{"formula": "Th2Ni7RhP", "sg": "Amm2", "xc": "r2SCAN", "magnetic moment [μB per formula unit]": 0.00}
{"formula": "distrontium cerate", "sg": "#55", "xc": "HSE06", "magnetic moment [μB per formula unit]": 0.00}
{"formula": "Cs2(N3)I", "sg": "P4/mbm", "xc": "r2SCAN+rVV10", "magnetic moment [μB per formula unit]": 0.00}
{"formula": "NiPS4", "sg": "C2/m", "xc": "optB88-vdW", "magnetic moment [μB per formula unit]": 0.44}